| compound | symmetry | case | functional | result |
|---|---|---|---|---|
| tetragonal ordered Ge₀.₀₆₂₅Si₀.₉₃₇₅C | P4̄2m | temperature: 300, carriers: electrons, doping: 19 | AMSET in r2SCAN | thermoelectric power from AMSET for 10¹⁹ electrons/cm³ at 300 K -253 uV/K |
| tetragonal ordered ZnSe₀.₇₅S₀.₂₅ | I4̄2m | temperature: 300, bands: hse06, carriers: electrons, doping: 19 | AMSET without the carriers' screening of phonons (r2SCAN's bands fitted to HSE06's, with spin-orbit coupling) | thermoelectric power from AMSET for 10¹⁹ electrons/cm³ at 300 K -98 uV/K; maximum n-type power factor at 300 K (AMSET) 2.8 μW/(cm K²); maximum n-type power factor along the best axis at 300 K (AMSET) 2.8 μW/(cm K²); ratio of the maximum n-type power factor along the best axis to the worst-axis power factor at the same carrier concentration (AMSET, 300 K) 1.0; ZT at optimal n-type doping (T = 300 K, assumed κL) 0.08 |